Simulation summary

- NiCr2Se4 [C2/m, no. 12]: r2SCAN meta-GGA 1D u_rms(Ni) at 0 K 0.047 Å, 1D u_rms(Cr) at 0 K 0.043 Å, 1D u_rms(Se) at 0 K 0.040 Å
- CuMnSbS4 [Imma, no. 74]: r2SCAN meta-GGA 1D u_rms(Cu) at 0 K 0.051 Å, 1D u_rms(Mn) at 0 K 0.048 Å, 1D u_rms(Sb) at 0 K 0.038 Å, 1D u_rms(S) at 0 K 0.053 Å